Computed values

Calculations on a tetragonal Hf$_3$Si$_2$ (100)/hexagonal CdS (11-20) stack with r2SCAN+rVV10 yield a minimum atom–atom distance between film and substrate of 2.50 Å and a potential step due to the interface dipole of -0.94 eV.
With DFT-r2SCAN, we obtain for orthorhombic ScRhAl (space group Imma) a reflectivity (450 nm) of 49 %, a reflectivity (550 nm) of 49 %, a reflectivity (633 nm) of 55 % and a reflectivity (650 nm) of 55 %.
Calculations on the orthorhombic Bi$_2$TeO$_6$ (010)/orthorhombic Rb$_2$S$_3$ (010) heterointerface with r2SCAN+rVV10 with HSE06 band edges yield a ΔE$_v$ (Bi$_2$TeO$_6$ relative to Rb$_2$S$_3$) of -1.50 eV and a ΔE$_c$ (Bi$_2$TeO$_6$ relative to Rb$_2$S$_3$) of -0.925 eV.
With DFT-r2SCAN, we obtain for orthorhombic Sr$_{12}$Pd$_5$In (space group Immm) a Drude plasma frequency of 1.87 eV, an RMS Fermi velocity of 2.47 ×10⁵ m/s, a ρ·λ of 39.4 ×10⁻¹⁶ Ω m², a plasma frequency along the direction where it is lowest of 1.78 eV, a largest principal value of ω$_p$ of 1.92 eV and a ρ$_{0λ}$ along the best axis of 36.6 ×10⁻¹⁶ Ω m².